At the HSE06 level, O6Ra2SnTi (Fm-3m) shows a unit cell volume (Z = 4) of 550.0 Å³.

According to r²SCAN+rVV10, ClCu3I2 (Imm2) has a cell volume of 287.3 Å³ and a number of formula units Z of 2.

At the PBE level, AlGeInO6Sn (R3) shows a conventional cell volume (hexagonal axes) of 366.0 Å³, a number of formula units Z of 3 and a volume per atom of 12.20 Å³.

At the r²SCAN level, HfNi4Sb4Ti2 (Ama2) shows a conventional cell volume of 825.9 Å³ and a number of atoms in the cell of 44.